First-principles data

InGaTeO6 [P312] by BEEF-vdW => unit-cell volume 107.9 Å³, number of atoms in the cell 9, volume per atom 11.99 Å³
TaAlRu4 [F-43m] by HISS => unit cell volume 352.2 Å³, number of formula units Z 4
Ag6Pb6Au2BiSb [Amm2] by PET-OMat-S (machine-learned potential) => volume of the unit cell (32 atoms) 812.7 Å³
InB$_{4}$P$_{3}$As$_{2}$ [R3m] by r2SCAN+rVV10 => unit cell volume (hexagonal axes) 444.9 Å³, number of formula units Z 3, volume per atom 14.83 Å³
Ta3Nb6Pt [P21/m] by r2SCAN => cell volume V 353.8 Å³, number of formula units Z 2, volume per atom 17.69 Å³
LiCuMn$_{4}$S$_{8}$ [F$\bar{4}$3m] by PBEsol => unit cell volume (56 atoms) 887.0 Å³
Cu$_{2}$ZnIn$_{2}$Se$_{3}$S$_{2}$ [Cm] by HSE06 => unit cell volume (Z = 2) 463.4 Å³, volume per atom 23.17 Å³
Sr2BeP2 [Cmc21] by HSE06 => unit cell volume 492.8 Å³, number of formula units Z 4, volume per atom 24.64 Å³
Ta$_{2}$B [I4/mcm] by PBEsol => conventional cell volume 160.6 Å³, number of formula units Z 4
Mg3Zn2As4 [C2/m] by r2SCAN => volume of the conventional unit cell (Z = 2) 358.9 Å³
Cd$_{2}$SnGeAs$_{4}$ [I$\bar{4}$] by PET-OMAD-S (machine-learned potential) => unit cell volume (16 atoms) 423.8 Å³
Ca2Mn4PbGe3 [Amm2] by PET-OMat-S (machine-learned potential) => unit cell volume 380.8 Å³, number of atoms in the cell 20
Sc$_{2}$Pt$_{3}$Zn [P$\bar{3}$m1] by r2SCAN => volume of the conventional unit cell (Z = 1) 99.18 Å³, volume per atom 16.53 Å³
Nb$_{4}$C$_{2}$SnS [P$\bar{6}$m2] by LDA => unit cell volume 114.5 Å³, number of formula units Z 1, volume per atom 14.31 Å³
TaCu [R-3m] by PBE => volume of the conventional unit cell (hexagonal axes, Z = 3) 94.34 Å³
Cr$_{2}$NF$_{3}$ [Imm2] by r2SCAN+U => unit cell volume (12 atoms) 150.7 Å³